Simulation summary

- 2H-NbLiSe2 in P6_3/mmc, No. 194: optB86b-vdW volume of the conventional unit cell (8 atoms) 144.1 Å³
- BeHg3S4 in P-43m: LDA conventional cell volume (Z = 1) 171.4 Å³
- rhombohedral K4SeBr2 in R-3m, No. 166: r2SCAN+rVV10 unit cell volume (hexagonal axes) 854.1 Å³, number of atoms in the cell 21
- triclinic BeMgCsF5 in P1, No. 1: PBEsol cell volume V 146.7 Å³, number of formula units Z 1
- orthorhombic Ca3SeSiC2 in Cmmm, No. 65: vdW-DF-C09 unit-cell volume (14 atoms) 344.6 Å³
- IrSbS in Pca21: r2SCAN+rVV10 unit-cell volume 221.9 Å³, number of atoms in the cell 12
- orthorhombic In2SiO5 in Pnma, No. 62: MACE-MPA-0 (machine-learned potential) unit-cell volume 446.1 Å³, number of atoms in the cell 32
- HfTiWSi6 in P2: LAK unit cell volume (9 atoms) 131.0 Å³
- triclinic FeCsO4 in P-1, No. 2: r2SCAN+U cell volume V 348.1 Å³, number of formula units Z 3
- trigonal Cu9Au2Ag in P-3m1, No. 164: optPBE-vdW unit cell volume (Z = 1) 164.6 Å³, volume per atom 13.71 Å³
- trigonal Zn3Y2N4 in P3m1, No. 156: r2SCAN unit cell volume 115.4 Å³, number of atoms in the cell 9
- tetragonal PtV8 in I4/mmm, No. 139: SevenNet-l3i5 (machine-learned potential) volume of the conventional unit cell 249.7 Å³, number of formula units Z 2
- monoclinic C10H8BrN3O2 in P2_1/m, No. 11: r2SCAN+D3(BJ) unit cell volume (Z = 2) 508.6 Å³, volume per atom 10.60 Å³
- GaAs: PET-OMat-S+D3(BJ) (machine-learned potential) cell volume V (Z = 4) 183.7 Å³
- trigonal Ru2CaO6 in P-31m, No. 162: r2SCAN unit-cell volume (9 atoms) 112.5 Å³
- monoclinic YKGeS4 in P2_1, No. 4: r2SCAN unit cell volume (14 atoms) 358.3 Å³